Simulation summary

| formula | symmetry | functional | result |
|---|---|---|---|
| CrB-type SrSi | Cmcm | r²SCAN | calculated band gap 0.00 eV |
| GeSb4Se4 | P-3m1 | r2SCAN+rVV10 | bulk modulus 36 GPa |